Formula; Space group; Theory; Remark; Result
Mo3ReS6Se2; P3m1; GFN1-xTB (tight binding); doubtful: it relaxed to a cell whose proportions differ from the given one's by over 8%; "unit cell volume 218.4 Å³; number of formula units Z 1; volume per atom 18.20 Å³"
TiPt5; Cmmm; BEEF-vdW; -; "unit cell volume 188.4 Å³; number of formula units Z 2"
AuSbS2; Cm; PET-MAD-S 1.6+D3(BJ) (machine-learned potential); -; "unit cell volume 188.3 Å³; number of formula units Z 2"
tin disulfide; Fd-3m; r²SCAN; -; "unit cell volume (48 atoms) 1136 Å³; volume per atom 23.68 Å³"
KIrTe2; R-3m; r2SCAN+rVV10; -; "unit cell volume (hexagonal axes) 332.3 Å³; number of atoms in the cell 12; volume per atom 27.69 Å³"
In4Bi3Sb; I4mm; MACE-MPA-0 (machine-learned potential); -; "unit cell volume (Z = 2) 507.4 Å³; volume per atom 31.71 Å³"
BaSrZr2O6; Cmmm; r²SCAN; -; "unit cell volume 289.4 Å³; number of atoms in the cell 20"
W2MoTe6; P-6m2; r2SCAN+rVV10; -; unit cell volume (Z = 1) 240.1 Å³
wolframite-type gallium tantalate; -; GGA-PBEsol; -; unit cell volume (Z = 2) 127.7 Å³
Co3Ni3Cd2N2; P-4m2; GGA-PBEsol; -; "unit cell volume (10 atoms) 109.2 Å³; volume per atom 10.92 Å³"
Mg5S3Te2; Immm; GGA-PBEsol; -; "unit cell volume 413.7 Å³; number of formula units Z 2; volume per atom 20.69 Å³"
Sc3S4; C2/m; r²SCAN; -; "unit cell volume 287.8 Å³; number of atoms in the cell 14"
CoPtGeSi; Pmn21; LDA; -; "unit cell volume 108.5 Å³; number of atoms in the cell 8; volume per atom 13.56 Å³"
SrPd2B2C; I4/mmm; r²SCAN; -; "unit cell volume (12 atoms) 161.0 Å³; volume per atom 13.42 Å³"
Co2Ni3Si10; C2/m; PET-OMat-S (machine-learned potential); -; "unit cell volume 390.2 Å³; number of atoms in the cell 30"
MgHg2ZnTe4; R3m; r2SCAN+D3(BJ)-ATM; -; "unit cell volume (hexagonal axes) 786.9 Å³; number of formula units Z 3"